DFT results

| compound | space group | method | result |
|---|---|---|---|
| cubic ZrRh | Pm-3m | PBE | cell volume V 35.76 Å³; number of formula units Z 1 |
| monoclinic Y2HfGeO7 | Cm | PET-MAD-S 1.6 (machine-learned potential) | cell volume V (Z = 4) 545.9 Å³ |
| Y2Pb | P4/nmm | rMS-RPBEl | cell volume V (6 atoms) 181.1 Å³ |
| tetragonal CsScCl4 | P42/nmc | PET-MAD-S 1.6 (machine-learned potential) | unit cell volume (12 atoms) 461.2 Å³ |
| trigonal Mg2Zn4S5Se | P3m1 | MACE-MPA-0 (machine-learned potential) | unit cell volume 261.8 Å³; number of formula units Z 1 |
| Ba3GeP4 | Pnma | r2SCAN+rVV10 | unit-cell volume 891.2 Å³; number of formula units Z 4 |
| triclinic ScSeTe | P-1 | r²SCAN | unit cell volume (Z = 2) 160.4 Å³ |
| tetragonal RuCo2Ga3 | P4/mmm | HSE06 | unit-cell volume (6 atoms) 73.12 Å³ |
| LiFeO2 | P2/c | PBEsol | conventional cell volume 69.83 Å³; number of atoms in the cell 8; volume per atom 8.728 Å³ |
| Y2CoSn3 | Cm | PBEsol | cell volume (12 atoms) 269.4 Å³; volume per atom 22.45 Å³ |
| rhombohedral Hg5Se4Te | R3m | r²SCAN | unit cell volume (hexagonal axes) 921.4 Å³; number of atoms in the cell 30; volume per atom 30.71 Å³ |
| tetragonal IrRh | I41/amd | rev-vdW-DF2 | unit cell volume 112.5 Å³; number of formula units Z 4; volume per atom 14.06 Å³ |